Calculated properties

Within r²SCAN, orthorhombic Zr3Pt3ZnIn2 (space group Amm2, #38) is found to have a 4d orbital population per Zr atom (occupied states) of 3.0, a Zr 4d-band center vs. EF (occupied states) of -2.54 eV, a 5d orbital population per Pt atom (occupied states) of 8.9, a Pt 5d-band center vs. EF (occupied states) of -3.88 eV, a 3d orbital population per Zn atom (occupied states) of 9.9 and a Zn 3d-band center vs. EF (occupied states) of -7.26 eV.
rhombohedral Zr3NbN4 (space group R-3m, #166) was studied in PBEsol, where its ΔEf equals -1.74 eV per atom.
Within r2SCAN+U, triclinic V2Si4O11 (space group P-1, #2) (remark: the crystal is unstable) is found to have an O2 release energy of 4.51 eV per molecule.
Rb2LiAlBi2 (space group Ibam) was studied in r2SCAN+rVV10, where its energy above hull (E_hull) equals 0.0 meV per atom, its crystal binding energy relative to isolated atoms equals 2.55 eV per atom, its theoretical density equals 5.14 g/cm^3 and its ΔEf with SOC equals -0.505 eV per atom.